DFT results

LiTaTeO6 (P-421m, no. 113) was studied in r2SCAN+rVV10, where its unit cell volume (Z = 2) equals 206.5 Å³ and its volume per atom equals 11.47 Å³.
LaYNiCu (Amm2, no. 38) was studied in PET-OMat-S (machine-learned potential), where its unit cell volume equals 178.9 Å³ and its number of atoms in the cell equals 8.
Within r2SCAN meta-GGA, B2 ScCu (Pm-3m) is found to have a cell volume V (Z = 1) of 33.90 Å³ and a volume per atom of 16.95 Å³.
BaYMn4P4 (P4/mmm, no. 123) was studied in DFT-LDA (remark: doubtful), where its cell volume V equals 154.5 Å³, its number of formula units Z equals 1 and its volume per atom equals 15.45 Å³.